DFT results

Crystal & Symmetry & System & Theory & Remark & Surface semilocal IP [eV] & Surface electron affinity (semilocal DFT) [eV] \\
\hline
InBrF2 & Imma & (110) surface & r2SCAN+rVV10 & about 0.4 eV less on a face of like energy & 7.40 & 6.39 \\